Calculated properties

When Ag2Cd in Immm is calculated with PBE, the cell volume V (6 atoms) is 113.2 Å³. When Ta2BS in P63/mmc is calculated with r2SCAN, the cell volume V is 112.2 Å³ and the number of atoms in the cell is 8. When TaPt5 in C2/m is calculated with EAM (force field), the cell volume V (12 atoms) is 186.5 Å³. We ran MACE-MPA-0 (machine-learned potential) on MgHg2Te3 in P-3m1 and found that its cell volume V is 173.1 Å³ and its number of formula units Z is 1. When antifluorite potassium hexachloroplatinate in Fm-3m is calculated with HSEsol, the cell volume V (Z = 4) is 923.4 Å³ and the volume per atom is 25.65 Å³. We ran r²SCANh on molybdenum in Im-3m and found that its cell volume V (2 atoms) is 31.12 Å³. We ran PET-MAD-S 1.6 (machine-learned potential) on PdHgIn4 in R-3m and found that its cell volume V (hexagonal axes) is 431.9 Å³, its number of atoms in the cell is 18 and its volume per atom is 23.99 Å³. When C4H6ClN3O4 in P2_1/c is calculated with r²SCAN+rVV10, the cell volume V (72 atoms) is 693.4 Å³. When ScGa3O6 in R-3 is calculated with MACE-MPA-0+D3(BJ) (machine-learned potential), the cell volume V (hexagonal axes) is 324.6 Å³ and the number of atoms in the cell is 30. When NbAl2 in P2/m is calculated with MACE-MPA-0 (machine-learned potential), the cell volume V is 96.70 Å³ and the number of formula units Z is 2. When K3CdH5 in I4/mcm is calculated with PBEsol, the cell volume V (Z = 4) is 654.2 Å³. We ran PBEsol+D3 on MgCd3SeTe2S in Pm and found that its cell volume V (8 atoms) is 233.6 Å³ and its volume per atom is 29.20 Å³.